First-principles data

Task: estimate the PET-OMAD-S (machine-learned potential) result for Ba2ZrPdO6 [Fm-3m].
Answer: frequency of the lowest Γ-point optical mode (negative values denote imaginary frequencies) 115.0 1/cm, mean linear thermal expansivity at 300 K 8.401 ppm/K, thermodynamic Grüneisen parameter γ_th at 300 K 1.591, C_p at 300 K 207.6 J/(mol K) and entropy at 298.15 K 232.1 J/(mol K)

Task: estimate the r2SCAN+rVV10 result for CaLaTe2 [P4/mmm, No. 123].
Answer: E above hull 36 meV/atom, E_coh 4.71 eV atom⁻¹, N(E_F) 0.37 per eV per atom, γ_band 3.48 mJ/(mol K²), density ρ 5.47 g/cm3 and ΔE_f with SOC -1.841 eV atom⁻¹

Q: What does r2SCAN+U give for KMo5O13 [P21, No. 4]?
A: The phonon contribution to the entropy (T = 50 K) is 23 J/(mol K), the phonon contribution to the entropy (T = 100 K) is 87 J/(mol K), the phonon contribution to the entropy (T = 200 K) is 236 J/(mol K), the phonon contribution to the entropy (T = 298 K) is 365 J/(mol K), the phonon contribution to the entropy (T = 600 K) is 648 J/(mol K) and the phonon contribution to the entropy (T = 1000 K) is 878 J/(mol K).

Q: What does r²SCAN give for tetragonal ZrO2 (under 20 GPa pressure)?
A: The entropy at 298.15 K is 45.90 J/(mol K).
When ZrO2 (α, P21/c) at ambient pressure is measured, the standard entropy is 12.03 cal/(mol K) (298 K).

Task: estimate the r²SCAN result for LaPt2As2 [P4/nmm].
Answer: E above hull 70 meV/atom, E_coh 5.23 eV atom⁻¹, N(E_F) 0.26 per eV per atom, γ_band 3.10 mJ/(mol K²), density ρ 11.38 g/cm3 and ΔE_f with SOC -1.006 eV atom⁻¹

Q: What does r2SCAN+rVV10 give for Zn–In–Si–O glass (35.6 at.% Zn, 6 at.% In, 4.6 at.% Si and 53.8 at.% O) (remark: a learned potential made the glass)?
A: The vibrational entropy at 300 K is 2.68 k_B per atom and the zero-point vibrational energy (ZPVE) is 64.0 meV/atom.

Q: What does r²SCAN give for Zn2InCr3S8 [R-3m, No. 166]?
A: The phonon contribution to the entropy (T = 50 K) is 24 J/(mol K), the phonon contribution to the entropy (T = 100 K) is 95 J/(mol K), the phonon contribution to the entropy (T = 200 K) is 246 J/(mol K), the phonon contribution to the entropy (T = 298 K) is 363 J/(mol K), the phonon contribution to the entropy (T = 600 K) is 592 J/(mol K) and the phonon contribution to the entropy (T = 1000 K) is 767 J/(mol K).

Task: estimate the r²SCAN result for Sr9Cu2Zn4O14 [C2/m, No. 12].
Answer: phonon contribution to the entropy (T = 50 K) 58 J/(mol K), phonon contribution to the entropy (T = 100 K) 218 J/(mol K), phonon contribution to the entropy (T = 200 K) 522 J/(mol K), phonon contribution to the entropy (T = 298 K) 754 J/(mol K), phonon contribution to the entropy (T = 600 K) 1218 J/(mol K) and phonon contribution to the entropy (T = 1000 K) 1578 J/(mol K)

Q: What does PBEsol+DMFT give for Ru2Co11NiZn2 [I4/mmm]?
A: The Sommerfeld coefficient γ is 144.56 mJ/(mol K²).

Q: What does PBEsol+DMFT give for NbZrN [P4/nmm, No. 129] (remark: doubtful: differences from other cells or methods may come from unequal k-meshes, smearings or other settings)?
A: The Sommerfeld coefficient γ is 4.449 mJ/(mol K²).

Task: estimate the r2SCAN+U result for fluorite-type CoF2.
Answer: heat capacity at constant volume (50 K) 8.7 J/(mol K), heat capacity at constant volume (100 K) 28.8 J/(mol K), heat capacity at constant volume (200 K) 54.0 J/(mol K), heat capacity at constant volume (298 K) 63.9 J/(mol K), heat capacity at constant volume (600 K) 71.7 J/(mol K) and heat capacity at constant volume (1000 K) 73.8 J/(mol K)
In the lab, CoF2 (P42/mnm) shows a heat capacity of 68.9 J/(mol K) (298 K).

Task: estimate the r²SCAN result for La3RhPt2Sn3 [P-62m, No. 189].
Answer: E above hull 0.0 meV/atom, E_coh 5.39 eV atom⁻¹, N(E_F) 0.29 per eV per atom, γ_band 6.21 mJ/(mol K²), density ρ 9.89 g/cm3 and ΔE_f with SOC -1.116 eV atom⁻¹

Task: estimate the r²SCAN result for Mg2ZnS3 [Cc, No. 9].
Answer: heat capacity at constant volume (50 K) 28.2 J/(mol K), heat capacity at constant volume (100 K) 67.8 J/(mol K), heat capacity at constant volume (200 K) 115.2 J/(mol K), heat capacity at constant volume (298 K) 132.0 J/(mol K), heat capacity at constant volume (600 K) 145.2 J/(mol K) and heat capacity at constant volume (1000 K) 148.2 J/(mol K)

Q: What does PBEsol+DMFT give for NiAuIn4 [P4/mmm]?
A: The Sommerfeld coefficient γ is 5.520 mJ/(mol K²).

Q: What does r²SCAN give for Sc4Co3Ni [P4/mmm, No. 123]?
A: The E above hull is 0.0 meV/atom, the E_coh is 4.72 eV atom⁻¹, the N(E_F) is 0.35 per eV per atom, the γ_band is 6.72 mJ/(mol K²) and the density ρ is 5.52 g/cm3.

Task: estimate the PBEsol+DMFT result for Cr2MoRu [R-3m, No. 166] (using the Cr2MoFe cell parameters).
Answer: Sommerfeld coefficient γ 17.564 mJ/(mol K²)

Q: What does r²SCAN give for GdS2 [P21/c]?
A: The heat capacity at constant volume (50 K) is 18.6 J/(mol K), the heat capacity at constant volume (100 K) is 42.3 J/(mol K), the heat capacity at constant volume (200 K) is 62.7 J/(mol K), the heat capacity at constant volume (298 K) is 68.7 J/(mol K), the heat capacity at constant volume (600 K) is 73.2 J/(mol K) and the heat capacity at constant volume (1000 K) is 74.1 J/(mol K).

Task: estimate the r²SCAN result for W2Cr4Al3C3 [C2/c, No. 15].
Answer: E above hull 84 meV/atom, E_coh 5.39 eV atom⁻¹, N(E_F) 0.48 per eV per atom, γ_band 13.6 mJ/(mol K²), density ρ 8.04 g/cm3 and ΔE_f with SOC -0.085 eV atom⁻¹

Task: estimate the r²SCAN result for VMn2Co3 [Cmmm].
Answer: E above hull 0.0 meV/atom, E_coh 4.44 eV atom⁻¹, N(E_F) 0.38 per eV per atom, γ_band 5.40 mJ/(mol K²) and density ρ 7.86 g/cm3

Q: What does r²SCAN give for SrCa2Mg2 [P4/mbm, No. 127]?
A: The E above hull is 68 meV/atom, the N(E_F) is 0.86 per eV per atom, the γ_band is 10.10 mJ/(mol K²) and the density ρ is 2.04 g/cm3.

Task: estimate the r²SCAN result for La3Mn2N6 [I4/mmm, No. 139].
Answer: E above hull 36 meV/atom, E_coh 5.39 eV atom⁻¹, N(E_F) 0.35 per eV per atom, γ_band 9.0 mJ/(mol K²) and density ρ 6.75 g/cm3

Task: estimate the PBEsol+DMFT result for D022 NbAl3.
Answer: Sommerfeld coefficient γ 1.712 mJ/(mol K²)

Q: What does r²SCAN give for NdNi4B [P6/mmm, No. 191]?
A: The E above hull is 0.0 meV/atom, the N(E_F) is 0.37 per eV per atom, the γ_band is 5.28 mJ/(mol K²) and the density ρ is 8.55 g/cm3.

Task: estimate the r2SCAN+rVV10 result for Bi(HSeO3)(SeO3) [Cc].
Answer: phonon contribution to the entropy (T = 50 K) 32 J/(mol K), phonon contribution to the entropy (T = 100 K) 82 J/(mol K), phonon contribution to the entropy (T = 200 K) 165 J/(mol K), phonon contribution to the entropy (T = 298 K) 230 J/(mol K), phonon contribution to the entropy (T = 600 K) 370 J/(mol K) and phonon contribution to the entropy (T = 1000 K) 486 J/(mol K)

Task: estimate the r2SCAN+rVV10 result for La4BiAs2 [Cmcm, No. 63].
Answer: E above hull 37 meV/atom, E_coh 5.06 eV atom⁻¹, N(E_F) 0.63 per eV per atom, γ_band 10.50 mJ/(mol K²), density ρ 6.59 g/cm3 and ΔE_f with SOC -1.407 eV atom⁻¹

Q: What does PBEsol+DMFT give for the (110) face of Sc3RhGa2 [P4/mmm, No. 123] (4.6-Å-thick slab)?
A: The Sommerfeld coefficient γ is 21.144 mJ/(mol K²).

Q: What does PBEsol+DMFT give for NbNi2In [P4/mmm]?
A: The Sommerfeld coefficient γ is 9.084 mJ/(mol K²).

Q: What does r²SCAN give for ordered Ca3Mg0.5Zn0.5 [I4/mmm, No. 139]?
A: The E above hull is 36 meV/atom, the E_coh is 2.01 eV atom⁻¹, the N(E_F) is 0.94 per eV per atom, the γ_band is 8.88 mJ/(mol K²) and the density ρ is 1.94 g/cm3.

Task: estimate the r2SCAN+U, quasi-harmonic to first order, at constant pressure, with the electrons' part, if any result for calcite-type FeBO3 [R-3c].
Answer: C_p(300 K) from r2SCAN+U 78.5 J/(mol K)

Task: estimate the r2SCAN+rVV10 result for RbInTe2 [I4/mcm, No. 140].
Answer: heat capacity at constant volume (50 K) 58.8 J/(mol K), heat capacity at constant volume (100 K) 84.4 J/(mol K), heat capacity at constant volume (200 K) 95.2 J/(mol K), heat capacity at constant volume (298 K) 97.6 J/(mol K), heat capacity at constant volume (600 K) 99.2 J/(mol K) and heat capacity at constant volume (1000 K) 99.6 J/(mol K)

Q: What does r2SCAN+rVV10 give for BaLa5Te8 [I-4, No. 82]?
A: The E above hull is 5 meV/atom, the E_coh is 5.01 eV atom⁻¹, the N(E_F) is 0.63 per eV per atom, the γ_band is 20.9 mJ/(mol K²), the density ρ is 6.62 g/cm3 and the ΔE_f with SOC is -1.904 eV atom⁻¹.

Q: What does r²SCAN give for Ba6Sr3Zn [P21/m, No. 11]?
A: The E above hull is 65 meV/atom, the E_coh is 1.90 eV atom⁻¹, the N(E_F) is 0.79 per eV per atom, the γ_band is 18.7 mJ/(mol K²) and the density ρ is 3.34 g/cm3.